DFT results

monoclinic Cs$_{3}$Pb$_{2}$(CO$_{3}$)$_{3}$I [#12] by DFT (r2SCAN) -> bulk over shear modulus 2.14, longitudinal sound speed 2.45 km/s, transverse sound speed 1.31 km/s, mean sound speed 1.47 km/s, Debye temperature 155 K, minimum lattice thermal conductivity 0.36 W/(m K)
orthorhombic Nb$_{4}$ZnC$_{2}$ [#63] by DFT (r2SCAN) (remark: metallic, and in good metals electrons carry most of the heat) -> bulk over shear modulus 1.95, longitudinal sound speed 6.84 km/s, transverse sound speed 3.78 km/s, mean sound speed 4.21 km/s, Debye temperature 521 K, minimum lattice thermal conductivity 1.4 W/(m K)
Y6P3TeSe2 [C2/m] by DFT (r2SCAN) (remark: metallic, and in good metals electrons carry most of the heat) -> bulk over shear modulus 1.52, longitudinal sound speed 5.44 km/s, transverse sound speed 3.22 km/s, mean sound speed 3.57 km/s, Debye temperature 367 K, minimum lattice thermal conductivity 0.79 W/(m K)
monoclinic Sr$_{2}$Cu(SeO$_{3}$)$_{2}$Cl$_{2}$ [#14] by DFT (r2SCAN) -> bulk over shear modulus 2.04, longitudinal sound speed 4.53 km/s, transverse sound speed 2.47 km/s, mean sound speed 2.75 km/s, Debye temperature 323 K, minimum lattice thermal conductivity 0.82 W/(m K)
orthorhombic Ti$_{4}$NbB$_{6}$ [#65] by DFT (r2SCAN) (remark: metallic, and in good metals electrons carry most of the heat) -> bulk over shear modulus 1.10, longitudinal sound speed 10.0 km/s, transverse sound speed 6.44 km/s, mean sound speed 7.07 km/s, Debye temperature 972 K, minimum lattice thermal conductivity 2.7 W/(m K)
monoclinic La$_{2}$PtGa [#11] by DFT (r2SCAN) (remark: metallic, and in good metals electrons carry most of the heat) -> bulk over shear modulus 4.04, longitudinal sound speed 3.20 km/s, transverse sound speed 1.38 km/s, mean sound speed 1.56 km/s, Debye temperature 155 K, minimum lattice thermal conductivity 0.37 W/(m K)
orthorhombic Ta$_{3}$AlB$_{4}$ [#47] by DFT (r2SCAN) (remark: metallic, and in good metals electrons carry most of the heat) -> bulk over shear modulus 2.07, longitudinal sound speed 6.00 km/s, transverse sound speed 3.25 km/s, mean sound speed 3.63 km/s, Debye temperature 488 K, minimum lattice thermal conductivity 1.4 W/(m K)
C16H13ClN2S [P-1] by r2SCAN+rVV10 -> bulk over shear modulus 2.15, longitudinal sound speed 3.44 km/s, transverse sound speed 1.84 km/s, mean sound speed 2.06 km/s, Debye temperature 284 K, minimum lattice thermal conductivity 0.85 W/(m K)
tetragonal Ca$_{5}$Au$_{4}$In [#123] by DFT (r2SCAN) (remark: metallic, and in good metals electrons carry most of the heat) -> bulk over shear modulus 2.22, longitudinal sound speed 3.31 km/s, transverse sound speed 1.75 km/s, mean sound speed 1.96 km/s, Debye temperature 201 K, minimum lattice thermal conductivity 0.45 W/(m K)
BiAlSe2 [C2/c] by r2SCAN+rVV10 (remark: metallic, and in good metals electrons carry most of the heat) -> bulk over shear modulus 3.01, longitudinal sound speed 3.80 km/s, transverse sound speed 1.82 km/s, mean sound speed 2.05 km/s, Debye temperature 209 K, minimum lattice thermal conductivity 0.49 W/(m K)
orthorhombic Fe$_{3}$Pd$_{5}$ [#65] by DFT (r2SCAN) (remark: metallic, and in good metals electrons carry most of the heat) -> bulk over shear modulus 2.74, longitudinal sound speed 5.09 km/s, transverse sound speed 2.52 km/s, mean sound speed 2.83 km/s, Debye temperature 349 K, minimum lattice thermal conductivity 0.97 W/(m K)
tetragonal Li$_{2}$BeSiTe$_{4}$ [#82] by r2SCAN+rVV10 -> bulk over shear modulus 2.17, longitudinal sound speed 3.60 km/s, transverse sound speed 1.92 km/s, mean sound speed 2.15 km/s, Debye temperature 213 K, minimum lattice thermal conductivity 0.46 W/(m K)
tetragonal Ta$_{5}$GaP$_{2}$ [#140] by DFT (r2SCAN) (remark: metallic, and in good metals electrons carry most of the heat) -> bulk over shear modulus 1.82, longitudinal sound speed 5.24 km/s, transverse sound speed 2.95 km/s, mean sound speed 3.28 km/s, Debye temperature 391 K, minimum lattice thermal conductivity 0.99 W/(m K)
tetragonal Sr$_{2}$NiPt$_{4}$Si$_{3}$ [#115] by DFT (r2SCAN) (remark: metallic, and in good metals electrons carry most of the heat) -> bulk over shear modulus 3.62, longitudinal sound speed 4.21 km/s, transverse sound speed 1.89 km/s, mean sound speed 2.13 km/s, Debye temperature 242 K, minimum lattice thermal conductivity 0.64 W/(m K)
ZrFeSb [P63mc] by DFT (r2SCAN) (remark: metallic, and in good metals electrons carry most of the heat) -> bulk over shear modulus 1.79, longitudinal sound speed 4.93 km/s, transverse sound speed 2.79 km/s, mean sound speed 3.10 km/s, Debye temperature 347 K, minimum lattice thermal conductivity 0.82 W/(m K)
triclinic C$_{22}$H$_{16}$N$_{2}$O [#1] by r2SCAN+rVV10 -> bulk over shear modulus 2.28, longitudinal sound speed 3.73 km/s, transverse sound speed 1.96 km/s, mean sound speed 2.19 km/s, Debye temperature 310 K, minimum lattice thermal conductivity 0.96 W/(m K)
tetragonal Cu$_{5}$SnGe [#123] by DFT (r2SCAN) (remark: metallic, and in good metals electrons carry most of the heat) -> bulk over shear modulus 3.23, longitudinal sound speed 4.51 km/s, transverse sound speed 2.11 km/s, mean sound speed 2.38 km/s, Debye temperature 291 K, minimum lattice thermal conductivity 0.82 W/(m K)
CoRu4Ir [Amm2] by DFT (r2SCAN) (remark: metallic, and in good metals electrons carry most of the heat) -> bulk over shear modulus 1.86, longitudinal sound speed 6.28 km/s, transverse sound speed 3.51 km/s, mean sound speed 3.91 km/s, Debye temperature 492 K, minimum lattice thermal conductivity 1.3 W/(m K)
TiW [P21/m] by DFT (r2SCAN) -> bulk over shear modulus 3.58, Debye temperature 280 K, minimum lattice thermal conductivity 0.78 W/(m K)
hexagonal ZnZr$_{4}$N$_{3}$ [#194] by DFT (r2SCAN) (remark: metallic, and in good metals electrons carry most of the heat) -> bulk over shear modulus 1.82, longitudinal sound speed 6.70 km/s, transverse sound speed 3.78 km/s, mean sound speed 4.20 km/s, Debye temperature 517 K, minimum lattice thermal conductivity 1.4 W/(m K)
tetragonal SrTaO$_{3}$ [#127] by DFT (r2SCAN) (remark: metallic, and in good metals electrons carry most of the heat) -> bulk over shear modulus 2.20, longitudinal sound speed 6.11 km/s, transverse sound speed 3.25 km/s, mean sound speed 3.63 km/s, Debye temperature 459 K, minimum lattice thermal conductivity 1.3 W/(m K)
tetragonal La$_{2}$Ni$_{4}$ZnAs$_{3}$ [#115] by DFT (r2SCAN) (remark: metallic, and in good metals electrons carry most of the heat) -> bulk over shear modulus 2.31, longitudinal sound speed 4.95 km/s, transverse sound speed 2.59 km/s, mean sound speed 2.90 km/s, Debye temperature 337 K, minimum lattice thermal conductivity 0.86 W/(m K)
Cu2MnSbS4 [I-42m] by DFT (r2SCAN) (remark: metallic, and in good metals electrons carry most of the heat) -> bulk over shear modulus 10.8, longitudinal sound speed 4.15 km/s, transverse sound speed 1.19 km/s, mean sound speed 1.36 km/s, Debye temperature 147 K, minimum lattice thermal conductivity 0.48 W/(m K)
Nd2Ni12P7 [P-6] by DFT (r2SCAN) (remark: metallic, and in good metals electrons carry most of the heat) -> bulk over shear modulus 2.26, longitudinal sound speed 6.07 km/s, transverse sound speed 3.20 km/s, mean sound speed 3.58 km/s, Debye temperature 458 K, minimum lattice thermal conductivity 1.3 W/(m K)